Computed values

When Zr2MoPd (P4/mmm) (on the lattice of Ta2MoPd) is calculated with HSE06 hybrid DFT, the lowest optical phonon at the zone centre (negative if imaginary) is 93.02 cm⁻¹.
When GeTe$_4$Zn$_2$ (I$\bar{4}$2m, tetragonal) is calculated with r²SCAN + spin-orbit coupling (remark: The undoped crystal's own electrons and holes change the coefficient by 10 μV/K or more up to 10¹⁸ per cm³ at 600 K and up to 10¹⁹ at 900 K, and the second set's often at heavier doping and lower temperature too. Those values hang on the gap, and on giving electrons and holes the same relaxation time. r2SCAN usually makes a gap too narrow. HSE06 gives these bands a gap of 0.88 eV), the undoped Seebeck coefficient (300 K) is -18 μV/K, the undoped Seebeck coefficient (600 K) is 15 μV/K and the undoped Seebeck coefficient (900 K) is 20 μV/K.